DFT results

HfTa2Ru3 in P4/mmm / r²SCAN / average QTAIM atomic volume of Hf 12.7 Å^3 / average QTAIM atomic volume of Ta 13.6 Å^3 / average QTAIM atomic volume of Ru 18.9 Å^3
DyCuGe in P63mc / r²SCAN / average QTAIM atomic volume of Dy 16.5 Å^3 / average QTAIM atomic volume of Cu 16.4 Å^3 / average QTAIM atomic volume of Ge 23.3 Å^3
monoclinic NaScAt4 in #10 / r2SCAN+rVV10 / average QTAIM atomic volume of Na 9.9 Å^3 / average QTAIM atomic volume of Sc 12.3 Å^3 / average QTAIM atomic volume of At 53.2 Å^3
rhombohedral CsCr(NH3)6(ClO4)2Cl2 in #148 / r2SCAN+U+rVV10 / average QTAIM atomic volume of Cs 35.9 Å^3 / average QTAIM atomic volume of Cr 8.4 Å^3 / average QTAIM atomic volume of O 17.1 Å^3 / average QTAIM atomic volume of N 14.4 Å^3 / average QTAIM atomic volume of H 3.4 Å^3 / average QTAIM atomic volume of Cl 20.0 Å^3